DFT results

monoclinic PdSr₂K₃O₆ in #12; r2SCAN; calculated VBM-to-CBM gap of the insulating spin channel 2.24 eV